Computed values

At the r2SCAN+U level, monoclinic MnZnSi2O6 in P21/c, monoclinic shows a heat of formation of -2.62 eV atom⁻¹. At the SevenNet-0 (machine-learned potential) level, a Si atom occupying an As lattice site (Si_{As}) in tetragonal RhLaAsO in P4/nmm, tetragonal (1 in 8) shows an energy of substitution of 0.46 eV. According to r2SCAN, the orthorhombic perovskite GaYO3(110) surface (top layer O, then a half-occupied layer of O and Y, from the bulk band edges) has a VBM depth below vacuum of 7.33 eV. At the r2SCAN level, monoclinic W2AlNaO8 in C2/c, monoclinic shows a maximum phonon frequency of 1035 cm^-1, a highest Γ-point LO phonon wavenumber of 1035 cm^-1, a mean phonon frequency of 400 cm^-1, a Debye temperature from the mean lattice vibrational frequency of 767 K, a largest phonon band gap of 227 cm^-1 and a ZPVE of 74.4 meV per atom. According to r2SCAN, monoclinic RbEuS2O8 in C2/c, monoclinic has a ⟨V_Bader⟩(Rb) of 25.4 Å^3, a ⟨V_Bader⟩(Eu) of 14.8 Å^3, a ⟨V_Bader⟩(S) of 3.4 Å^3 and a ⟨V_Bader⟩(O) of 15.3 Å^3. According to r2SCAN, Mg14BiSb in P-6m2 has a C_abs/V of a small sphere in water (400–700 nm) of 7.2 μm²/μm³ and a C_abs/V of a small sphere in water (700–1350 nm) of 2.1 μm²/μm³. At the r2SCAN with HSE06 band edges level, Ga on In's site in Cu3In2GaSe6 in C2 (site 2b at 0 0.75 0.5, in the growth that favours it most) shows a midgap formation energy of 0.00 eV. According to G0W0+BSE, rhombohedral GaAg2NaCl6 in R3, rhombohedral (on the lattice of NaAg2InCl6) has a refractive index n at 589 nm with electron-hole interaction of 1.903. According to r2SCAN+SOC, trigonal Ga2Cr3NbC2 in P3m1, trigonal has a spin magnetization of 0.17 T. At the HSE06 level, NaCaIrH6 in F-43m shows an ε_inf of 3.58, an index of refraction of 1.89, a double refraction of 0.000, a R (below E_g) of 0.095 and an electronic polarisability of 10.2 Å³ per formula unit. According to r2SCAN+U, Cu3Co3Te2O12 in I213 has a saturation magnetic polarisation J_s of 0.16 T. According to r2SCAN, monoclinic Nb2Sn2O7 in C2/m, monoclinic has an average partial charge on tin by Bader partitioning of 1.49 e, an average partial charge on niobium by Bader partitioning of 2.77 e and an average partial charge on oxygen by Bader partitioning of -1.22 e. At the r2SCAN level, tetragonal Pd6Mn2B in P4/mmm, tetragonal shows a C_abs/V of a small sphere in water (400–700 nm) of 17 μm²/μm³ and a C_abs/V of a small sphere in water (700–1350 nm) of 3.6 μm²/μm³. According to HSE06, a Co atom occupying a Mo lattice site (Co_{Mo}) in orthorhombic Mo3Y2O12 in Pba2, orthorhombic (site 4c at 0.2 0.51 0.09) (remark: further charges may be stable) has a (+/0) CTL above the VBM of 0.90 eV, a (+/0) CTL below the CBM of 4.13 eV, a (0/-) CTL above the VBM of 1.71 eV, a (0/-) CTL below the CBM of 3.32 eV, a (-/2-) CTL above the VBM of 2.59 eV and a (-/2-) CTL below the CBM of 2.45 eV. According to r2SCAN+rVV10, monoclinic Ga2SBr2 in P21/m, monoclinic has a volume of 29.2 Å3/atom. According to PBEsol, triclinic HgZn3Ca4As4 in P1, triclinic has a bulk modulus K of 55 GPa. At the r2SCAN level, trigonal Y2CaSe3 in P-3m1, trigonal shows a shear modulus G of 35.4 GPa, a Young's modulus E of 90.8 GPa, a Poisson ratio of 0.28, a crystallographic density D_x of 5.13 g/cc, a bulk modulus under hydrostatic loading of 70.0 GPa and an A^U of 2.2. According to r2SCAN+rVV10, monoclinic C4H4O4N2 in P21/c, monoclinic has an effective hole mass parallel to a of 2.3 m0, an effective mass of holes in the b direction of 29 m0 and a hole effective mass m_h* normal to the (001) plane of 32 m0. At the r2SCAN level, orthorhombic YGeBi in Cmcm, orthorhombic shows a volume of 25.7 Å3/atom. According to WC, tetragonal Bi2Pb4O in I4/mmm, tetragonal has an average DOS within approximately ±0.2 eV of the Fermi level of 0.251 states/eV per atom. At the HISS+SOC level, CdZn3Se3Te in Pmm2 shows a calculated direct gap E_g,dir of 1.936 eV, a directional harmonic mean hole mass ⟨1/m_h*⟩⁻¹ of 0.279 m0, a polycrystalline shear modulus in the Voigt-Reuss-Hill approximation of 26.01 GPa, an aggregate Young's modulus Y (VRH) of 68.13 GPa, a ν_H of 0.310 and a polycrystalline longitudinal sound velocity of 4.149 km/s. According to r2SCAN+rVV10 with HSE06 band edges, a N atom occupying a Te lattice site (N_{Te}) in monoclinic SnCdCu2TeSe3 in Cm, monoclinic (in the growth that favours it most) has a formation energy at the VBM for charge state 0 of 3.16 eV and a formation energy at the VBM for charge state -1 of 3.20 eV. At the r2SCAN+rVV10 level, monoclinic C4H6O3S2 in P21/c, monoclinic shows a ⟨V_Bader⟩(C) of 8.1 Å^3, a ⟨V_Bader⟩(H) of 5.4 Å^3, a ⟨V_Bader⟩(O) of 15.4 Å^3 and a ⟨V_Bader⟩(S) of 26.6 Å^3. According to r2SCAN, hexagonal SnAlV4C2 in P-6m2, hexagonal has an interband ε_2 averaged over 800–2500 nm of 33.